DFT results

Q: What does DFT-r2SCAN give for La2Rh4PtSn3 (P-4m2)?
A: The mean atoms-in-molecules (AIM) basin volume for La is 22.0 Å³, the mean atoms-in-molecules (AIM) basin volume for Rh is 21.2 Å³, the mean atoms-in-molecules (AIM) basin volume for Pt is 22.4 Å³ and the mean atoms-in-molecules (AIM) basin volume for Sn is 20.1 Å³.